Computed values

r2SCAN+rVV10 run on C₁₅H₁₄O₃ [Pc] finished: 46 component of the elastic stiffness tensor in Voigt notation = 0.5 GPa
r2SCAN+rVV10 run on phosphorene/CdPSe₃ heterobilayer finished: areal binding energy = 15.42 meV Å⁻², separation between the two sheets = 3.533 Å, interfacial dipole shift = 0.052 eV